Calculated properties

compound	space group	theory	shear modulus [GPa]	Young's modulus E [GPa]
FeAlTiO5	Cmc21, No. 36	r2SCAN	86	225